Calculations on MgRuO4 (P2/c) with r2SCAN yield a cell volume (12 atoms) of 128.6 Å³.
Calculations on Ti3Te2Se (R32) with PET-MAD-S 1.6 (machine-learned potential) yield a unit cell volume (hexagonal axes, Z = 3) of 358.4 Å³ and a volume per atom of 19.91 Å³.